Simulation summary

crystal, space group, case, method, remark, result
BaVBr6, R-3, -, PBEsol+DMFT, -, Sommerfeld constant 73.728 mJ/(mol K²)
Au3Ge4La2Zn, "P-4m2, no. 115", -, r2SCAN, -, energy above the convex hull 9 meV/atom; cohesive energy 4.14 eV per atom; electronic density of states at the Fermi level N(E_F) 0.29 per eV per atom; unrenormalised electronic heat capacity coefficient 6.7 mJ/(mol K²); volumetric mass density 9.79 g/cm3; formation energy with SOC -0.648 eV per atom
CuNi3, "P4/mmm, no. 123", -, PBEsol+DMFT, -, Sommerfeld constant 67.04 mJ/(mol K²)
NiAuAg2, R3m, -, PBEsol+DMFT, -, Sommerfeld constant 12.724 mJ/(mol K²)
(110)-oriented CoGeNiZn surface, "F-43m, no. 216", thickness t = 8.1 Å, PBEsol+DMFT, -, Sommerfeld constant 8.956 mJ/(mol K²)
MnNa2Se4Y, "P2/m, no. 10", -, r2SCAN, -, energy above the convex hull 47 meV/atom; cohesive energy 3.91 eV per atom; electronic density of states at the Fermi level N(E_F) 0.22 per eV per atom; unrenormalised electronic heat capacity coefficient 4.24 mJ/(mol K²); volumetric mass density 4.44 g/cm3
Ba2CeO6Rb3, "C2/m, no. 12", -, r2SCAN, -, energy above the convex hull 44 meV/atom; cohesive energy 4.63 eV per atom; electronic density of states at the Fermi level N(E_F) 0.81 per eV per atom; unrenormalised electronic heat capacity coefficient 23.0 mJ/(mol K²); volumetric mass density 5.13 g/cm3
oP10-B4Cr, -, -, "a learned potential, quasi-harmonic to first order, at constant pressure, without any electrons' part, on a structure that the potential relaxed and DFT didn't", -, constant-pressure heat capacity at 300 K from a machine-learning potential 70.0 J/(mol K)
FeNi3S4, P-43m, -, PBEsol+DMFT, -, Sommerfeld constant 25.616 mJ/(mol K²)
SrHg, Pm-3m, -, PBEsol, -, mean coefficient of linear thermal expansion at T = 300 K 23.03 ppm/°C; Grüneisen parameter at 300 K 1.694; isobaric heat capacity C_p at T = 300 K 51.92 J/(mol K); entropy at 298.15 K 108.52 J/(mol K)
FeIr4TiZn2, "P4/mmm, no. 123", -, r2SCAN, -, energy above the convex hull 0.0 meV/atom; cohesive energy 5.62 eV per atom; electronic density of states at the Fermi level N(E_F) 0.18 per eV per atom; unrenormalised electronic heat capacity coefficient 3.28 mJ/(mol K²); volumetric mass density 15.15 g/cm3; formation energy with SOC -0.506 eV per atom
(100)-oriented AgGa2Rh2 surface, "P4/mbm, no. 127", thickness t = 3.5 Å, PBEsol+DMFT, -, Sommerfeld constant 5.640 mJ/(mol K²)
As4AuPt3Sr2, "P-4m2, no. 115", -, r2SCAN, -, energy above the convex hull 107 meV/atom; cohesive energy 4.35 eV per atom; electronic density of states at the Fermi level N(E_F) 0.30 per eV per atom; unrenormalised electronic heat capacity coefficient 7.1 mJ/(mol K²); volumetric mass density 10.22 g/cm3; formation energy with SOC -0.778 eV per atom
Fe3IrSi4, "R3, no. 146", -, PBEsol+DMFT, -, Sommerfeld constant 32.256 mJ/(mol K²)
AlMoTi2, "P4/mmm, no. 123", -, PBEsol, -, lowest Γ-point phonon frequency excluding acoustic modes (imaginary reported as negative) 176.2 cm-1; mean coefficient of linear thermal expansion at T = 300 K 7.555 ppm/°C; Grüneisen parameter at 300 K 1.353; isobaric heat capacity C_p at T = 300 K 93.00 J/(mol K); entropy at 298.15 K 105.56 J/(mol K)
HfMg2Zr, "P21/m, no. 11", -, r2SCAN, -, energy above the convex hull 57 meV/atom; cohesive energy 3.83 eV per atom; electronic density of states at the Fermi level N(E_F) 0.71 per eV per atom; unrenormalised electronic heat capacity coefficient 6.68 mJ/(mol K²); volumetric mass density 5.70 g/cm3; formation energy with SOC 0.040 eV per atom
AlN3Sc2, "P-3m1, no. 164", -, PET-OMAD-S (machine-learned potential), -, entropy at 298.15 K 85.44 J/(mol K)
In3Sc3Se8Ti, "R-3m, no. 166", -, r2SCAN+rVV10, -, energy above the convex hull 50 meV/atom; cohesive energy 4.48 eV per atom; electronic density of states at the Fermi level N(E_F) 0.11 per eV per atom; unrenormalised electronic heat capacity coefficient 3.8 mJ/(mol K²); volumetric mass density 5.07 g/cm3
CoIrRu, "P3m1, no. 156", 4 GPa, PBEsol+DMFT, -, Sommerfeld constant 18.603 mJ/(mol K²)
MnO6SrW, "P312, no. 149", -, "PET-OMat, harmonic, on a structure that the potential relaxed and DFT didn't", -, "upper-to-lower edge frequency ratio of the lowest phonon band gap (machine-learning potential, 1 if no gap) 1.08; vibrational zero-point energy calculated with a machine learning force field 67.7 meV/atom; harmonic lattice entropy at 298 K from ML force field phonons 180.0 J/(mol K)"
CoPt3, "P4/mmm, no. 123", -, PBEsol+DMFT, -, Sommerfeld constant 52.96 mJ/(mol K²)
CrTi2Zn, "P4/mmm, no. 123", -, PBEsol+DMFT, -, Sommerfeld constant 9.728 mJ/(mol K²)
Ir5Zn2GeB2, P4/mbm, -, r2SCAN, -, energy above the convex hull 37 meV/atom; cohesive energy 5.76 eV per atom; electronic density of states at the Fermi level N(E_F) 0.12 per eV per atom; unrenormalised electronic heat capacity coefficient 2.7 mJ/(mol K²); volumetric mass density 15.53 g/cm3; formation energy with SOC -0.255 eV per atom
In3AsSb2, P3m1, -, PBEsol, -, lowest Γ-point phonon frequency excluding acoustic modes (imaginary reported as negative) 31.65 cm-1; mean coefficient of linear thermal expansion at T = 300 K 5.615 ppm/°C; Grüneisen parameter at 300 K 0.632; isobaric heat capacity C_p at T = 300 K 145.20 J/(mol K); entropy at 298.15 K 256.80 J/(mol K)
La2MnSi, "Amm2, no. 38", -, r2SCAN, -, energy above the convex hull 27 meV/atom; cohesive energy 4.37 eV per atom; electronic density of states at the Fermi level N(E_F) 0.76 per eV per atom; unrenormalised electronic heat capacity coefficient 7.16 mJ/(mol K²); volumetric mass density 5.45 g/cm3
CaCu2Rh3, "P6/mmm, no. 191", -, r2SCAN, -, energy above the convex hull 85 meV/atom; cohesive energy 4.50 eV per atom; electronic density of states at the Fermi level N(E_F) 0.59 per eV per atom; unrenormalised electronic heat capacity coefficient 8.34 mJ/(mol K²); volumetric mass density 8.20 g/cm3
GaMo2Ru3, "P4/mmm, no. 123", -, r2SCAN, -, energy above the convex hull 85 meV/atom; cohesive energy 5.58 eV per atom; electronic density of states at the Fermi level N(E_F) 0.83 per eV per atom; unrenormalised electronic heat capacity coefficient 11.70 mJ/(mol K²); volumetric mass density 10.99 g/cm3
InNi4, "Immm, no. 71", -, PBEsol+DMFT, -, Sommerfeld constant 47.030 mJ/(mol K²)
AlO4V, "C2/m, no. 12", -, "a learned potential, harmonic, at constant volume, on a structure that the potential relaxed and DFT didn't", -, MLIP harmonic C_V(298 K) 100.8 J/(mol K)
glassy Pb0.4Te0.6O1.6, -, -, r2SCAN+rVV10, a learned potential made the glass, phonon contribution to the entropy at 300 K 3.52 k_B per atom; ZPE 53.5 meV/atom
Pt5Al3 co-doped with Ag (2 of 20 Pt sites) and Pb (2 of 12 Al sites), -, -, r2SCAN, it fails the test of stability, relative volume change upon formation from the pure elements -4.52 %; formation enthalpy ΔH_f -0.760 eV/atom; reaction energy for formation from competing phases 0.068 eV/atom
C2GaMn4Zn, "P-6m2, no. 187", -, PBEsol+DMFT, -, Sommerfeld constant 189.84 mJ/(mol K²)